MnSr2O3 (Immm) was studied in PBEsol+DMFT, where its largest screened d-shell local moment in the paramagnetic phase equals 4.611 Bohr magnetons and its largest instantaneous d-shell magnetic moment equals 4.652 Bohr magnetons.
Within PBEsol+DMFT, V2TiScP2 (I4mm) is found to have a largest screened d-shell local moment in the paramagnetic phase of 0.102 Bohr magnetons, a largest instantaneous d-shell magnetic moment of 1.802 Bohr magnetons and a quasiparticle mass renormalisation of 1.185.
Within PBEsol+DMFT, Al2PtCo3Rh2 (Pmmm) is found to have a largest screened d-shell local moment in the paramagnetic phase of 0.972 Bohr magnetons, a largest instantaneous d-shell magnetic moment of 1.669 Bohr magnetons and a quasiparticle mass renormalisation of 2.219.
CrP2 (P-6m2) was studied in PBEsol+DMFT, where its largest screened d-shell local moment in the paramagnetic phase equals 0.039 Bohr magnetons and its largest instantaneous d-shell magnetic moment equals 1.900 Bohr magnetons.
TaRuNi2O6 (R3) was studied in PBEsol+DMFT, where its largest screened d-shell local moment in the paramagnetic phase equals 1.874 Bohr magnetons and its largest instantaneous d-shell magnetic moment equals 1.914 Bohr magnetons.
Within PBEsol+DMFT, CoFeTaTi (F-43m) is found to have a largest screened d-shell local moment in the paramagnetic phase of 0.660 Bohr magnetons, a largest instantaneous d-shell magnetic moment of 1.784 Bohr magnetons and a quasiparticle mass renormalisation of 1.878.
GaV2Ta (P4/mmm) was studied in PBEsol+DMFT, where its largest screened d-shell local moment in the paramagnetic phase equals 0.262 Bohr magnetons, its largest instantaneous d-shell magnetic moment equals 1.919 Bohr magnetons and its quasiparticle mass renormalisation equals 1.276.
Co5Al2In (I4/mmm) was studied in PBEsol+DMFT, where its largest screened d-shell local moment in the paramagnetic phase equals 1.698 Bohr magnetons, its largest instantaneous d-shell magnetic moment equals 1.909 Bohr magnetons and its quasiparticle mass renormalisation equals 4.453.
Within PBEsol+DMFT, Pt3PdCo4 (Cm) is found to have a largest screened d-shell local moment in the paramagnetic phase of 1.419 Bohr magnetons, a largest instantaneous d-shell magnetic moment of 1.835 Bohr magnetons and a quasiparticle mass renormalisation of 2.966.
Within PBEsol+DMFT, Pd12Zr3Sc (P4/mmm) is found to have a largest screened d-shell local moment in the paramagnetic phase of 0.014 Bohr magnetons and a largest instantaneous d-shell magnetic moment of 0.726 Bohr magnetons.
Within PBEsol+DMFT, La2PdHgSb2O2 (P-4m2) is found to have a largest screened d-shell local moment in the paramagnetic phase of 0.020 Bohr magnetons, a largest instantaneous d-shell magnetic moment of 0.653 Bohr magnetons and a quasiparticle mass renormalisation of 1.013.
Fe5Co2Pd (I-4m2) (+1.5% biaxial strain in the (001) plane) was studied in PBEsol+DMFT, where its largest screened d-shell local moment in the paramagnetic phase equals 2.336 Bohr magnetons and its largest instantaneous d-shell magnetic moment equals 2.638 Bohr magnetons.
Al3Ni4W (I4/mmm) was studied in PBEsol+DMFT, where its largest screened d-shell local moment in the paramagnetic phase equals 0.047 Bohr magnetons, its largest instantaneous d-shell magnetic moment equals 0.989 Bohr magnetons and its quasiparticle mass renormalisation equals 1.164.
Within PBEsol+DMFT, D019 GaFe3 (-1.6% biaxial strain in the (10-10) plane) is found to have a largest screened d-shell local moment in the paramagnetic phase of 1.459 Bohr magnetons, a largest instantaneous d-shell magnetic moment of 2.171 Bohr magnetons and a quasiparticle mass renormalisation of 3.658.
Within PBEsol+DMFT, Co8Fe4Si3Ge (P4/mmm) is found to have a largest screened d-shell local moment in the paramagnetic phase of 2.602 Bohr magnetons and a largest instantaneous d-shell magnetic moment of 2.800 Bohr magnetons.
Within PBEsol+DMFT, Te incorporated on the S sublattice (Te_S) (site 2 of 4) in NbSn2VS8 (P2/m) (1 in 16) is found to have a largest screened d-shell local moment in the paramagnetic phase of 1.820 Bohr magnetons and a largest instantaneous d-shell magnetic moment of 2.315 Bohr magnetons.
RuCaO4 (I41/amd) was studied in PBEsol+DMFT, where its largest screened d-shell local moment in the paramagnetic phase equals 1.232 Bohr magnetons and its largest instantaneous d-shell magnetic moment equals 1.926 Bohr magnetons.
Within PBEsol+DMFT, a (100) film of Co2Pd2Ni5 (about 10 Å thick (on the ordered crystal's own axes), with Mn for the outermost Co) is found to have a largest screened d-shell local moment in the paramagnetic phase of 4.147 Bohr magnetons and a largest instantaneous d-shell magnetic moment of 4.208 Bohr magnetons.
Within PBEsol+DMFT, AgPdSc2 (Fm-3m) is found to have a largest screened d-shell local moment in the paramagnetic phase of 0.016 Bohr magnetons, a largest instantaneous d-shell magnetic moment of 0.740 Bohr magnetons and a quasiparticle mass renormalisation of 1.004.
Fe2Ba2OSe2F2 (I4/mmm) was studied in PBEsol+DMFT, where its largest screened d-shell local moment in the paramagnetic phase equals 3.820 Bohr magnetons and its largest instantaneous d-shell magnetic moment equals 3.845 Bohr magnetons.
Within PBEsol+DMFT, ordered Zr0.5Ti0.5Si (Amm2) is found to have a largest screened d-shell local moment in the paramagnetic phase of 0.047 Bohr magnetons, a largest instantaneous d-shell magnetic moment of 1.628 Bohr magnetons and a quasiparticle mass renormalisation of 1.096.
CoZrC (P-62m) was studied in PBEsol+DMFT, where its largest screened d-shell local moment in the paramagnetic phase equals 0.508 Bohr magnetons and its largest instantaneous d-shell magnetic moment equals 1.503 Bohr magnetons.
Mn2Pd3Fe3 (Pmmm) (-0.8% biaxial strain in the (001) plane) was studied in PBEsol+DMFT (remark: not the ground state), where its largest screened d-shell local moment in the paramagnetic phase equals 3.852 Bohr magnetons and its largest instantaneous d-shell magnetic moment equals 3.954 Bohr magnetons.
MnMoS4Cl (P4/nmm) was studied in PBEsol+DMFT, where its largest screened d-shell local moment in the paramagnetic phase equals 4.139 Bohr magnetons and its largest instantaneous d-shell magnetic moment equals 4.245 Bohr magnetons.
VHfO4 (P2/c) was studied in PBEsol+DMFT, where its largest screened d-shell local moment in the paramagnetic phase equals 0.985 Bohr magnetons and its largest instantaneous d-shell magnetic moment equals 1.539 Bohr magnetons.
AlCo7 (Fm-3m) (-1.5% uniaxial strain along [001]) was studied in PBEsol+DMFT, where its largest screened d-shell local moment in the paramagnetic phase equals 0.737 Bohr magnetons, its largest instantaneous d-shell magnetic moment equals 1.648 Bohr magnetons and its quasiparticle mass renormalisation equals 2.087.
Within PBEsol+DMFT, As incorporated on the Co sublattice (As_Co) in AlCo2Si2 (P-3m1) (16.7% As) is found to have a largest screened d-shell local moment in the paramagnetic phase of 0.058 Bohr magnetons and a largest instantaneous d-shell magnetic moment of 1.304 Bohr magnetons.
TaMo2VS8 (P3m1) was studied in PBEsol+DMFT, where its largest screened d-shell local moment in the paramagnetic phase equals 0.525 Bohr magnetons, its largest instantaneous d-shell magnetic moment equals 1.823 Bohr magnetons and its quasiparticle mass renormalisation equals 1.301.
Within PBEsol+DMFT, Ru5Ag4 (I4/mmm) is found to have a largest screened d-shell local moment in the paramagnetic phase of 0.213 Bohr magnetons, a largest instantaneous d-shell magnetic moment of 1.610 Bohr magnetons and a quasiparticle mass renormalisation of 1.224.
Within PBEsol+DMFT, the (11-20) surface plane of NiInO3 (R3c) (7.8 Å film) is found to have a largest screened d-shell local moment in the paramagnetic phase of 1.113 Bohr magnetons, a largest instantaneous d-shell magnetic moment of 1.490 Bohr magnetons and a quasiparticle mass renormalisation of 4.788.
TaNbMoAu (F-43m) was studied in PBEsol+DMFT, where its largest screened d-shell local moment in the paramagnetic phase equals 0.136 Bohr magnetons, its largest instantaneous d-shell magnetic moment equals 1.754 Bohr magnetons and its quasiparticle mass renormalisation equals 1.066.
AlCo3Pt (Imm2) was studied in PBEsol+DMFT, where its largest screened d-shell local moment in the paramagnetic phase equals 0.937 Bohr magnetons, its largest instantaneous d-shell magnetic moment equals 1.665 Bohr magnetons and its quasiparticle mass renormalisation equals 2.366.